First-principles data

Q: What does r2SCAN give for hexagonal Li2IrSi3 (P63/mmc)?
A: The DOS at the Fermi level is 0.24 per eV per atom.

Task: estimate the r2SCAN result for La2PtAu2 (C2/m).
Answer: DOS at the Fermi level 0.54 per eV per atom

Task: estimate the r2SCAN result for cubic Bi2Ru2O7 (Fd-3m).
Answer: DOS at the Fermi level 0.24 per eV per atom

Q: What does r2SCAN give for rhombohedral Ba2HfTaS6 (R-3m)?
A: The DOS at the Fermi level is 0.091 per eV per atom.

Task: estimate the r2SCAN result for tetragonal PtGaCrO6 (P42nm).
Answer: DOS at the Fermi level 0.078 per eV per atom

Task: estimate the r2SCAN result for tetragonal Sc2Co5InB2 (P4/mbm).
Answer: DOS at the Fermi level 0.31 per eV per atom

Q: What does r2SCAN give for orthorhombic Y3Al2Sn2 (Immm)?
A: The DOS at the Fermi level is 0.59 per eV per atom.

Task: estimate the r2SCAN result for hexagonal YbCN3H3 (P63/m).
Answer: DOS at the Fermi level 0.22 per eV per atom